DFT results

Rh₂FeGe in I4/mmm by r2SCAN → magnetic moment 4.14 μB/formula unit